First-principles data

K2ZrS4 [Pbca] was studied in r²SCAN+rVV10, where its Pugh's ratio B/G equals 1.86, its longitudinal speed of sound equals 4.02 km/s, its shear wave velocity equals 2.25 km/s, its average sound speed v_avg equals 2.50 km/s, its Debye temperature (Θ_D) equals 252 K and its κ_L,min equals 0.54 W m-1 K-1.
Within DFT-r2SCAN, Sr2ZnGa [P4/mmm] is found to have an orbital-resolved DOS at E_F for Sr 4d (eV⁻¹ per Sr atom) of 0.57, an orbital-resolved DOS at E_F for Zn 3d (eV⁻¹ per Zn atom) of 0.005, an orbital-resolved DOS at E_F for Ga 4s (eV⁻¹ per Ga atom) of 0.047 and an orbital-resolved DOS at E_F for Ga 4p (eV⁻¹ per Ga atom) of 0.96.
Within WC, CsRbHfF4Br2 [P2/m] (2/2 SL) (remark: doubtful) is found to have a harmonic average of the effective mass of holes over crystal directions of 4.350 mₑ.
Cd2Zn6S5Te3 [P3m1] was studied in PET-MAD-S 1.6 (machine-learned potential), where its softest optical mode frequency at q = 0 (negative if unstable) equals 20.80 cm^-1.
shandite Ni3Sn2S2 was studied in DFT-r2SCAN, where its orbital-resolved DOS at E_F for Ni 3d (eV⁻¹ per Ni atom) equals 0.50, its orbital-resolved DOS at E_F for Sn 5s (eV⁻¹ per Sn atom) equals 0.16, its orbital-resolved DOS at E_F for Sn 5p (eV⁻¹ per Sn atom) equals 0.15 and its orbital-resolved DOS at E_F for S 3p (eV⁻¹ per S atom) equals 0.27.
Rh2GaB2 [I4/mmm] was studied in DFT-r2SCAN, where its V/N equals 11 Å3/atom.
CaAu3Si [P4/nmm] was studied in DFT-r2SCAN, where its elastic constant C11 equals 104 GPa, its elastic constant C12 equals 76.1 GPa, its elastic constant C13 equals 95.1 GPa, its elastic constant C33 equals 143 GPa, its elastic constant C44 equals 27.5 GPa and its elastic constant C66 equals 47.5 GPa.
Within DFT-r2SCAN, the (21-30) face of PbCdUO6 [P312] (remark: may be polar) is found to have a surface energy per unit area of 1.0 J m⁻².
HgCdP4 [C222_1] was studied in DFT-HSE06, where its theoretical band-gap energy equals 1.0 eV.
Within r²SCAN+rVV10, U(P2S6)2 [I4_1/a] is found to have a formation enthalpy of -0.5 eV/atom.
Free holes in BiNbO4 [Cmc2_1] was studied in r²SCAN + spin-orbit coupling, where its maximum power factor divided by relaxation time at 300 K equals 14 ×10¹⁰ W/(m K² s), its maximum power factor divided by relaxation time at 600 K equals 36 ×10¹⁰ W/(m K² s) and its maximum power factor divided by relaxation time at 900 K equals 45 ×10¹⁰ W/(m K² s).
Within DFT-r2SCAN, RbKZnF4 [I4mm] is found to have a hole effective mass in the ab plane of 0.98 mₑ.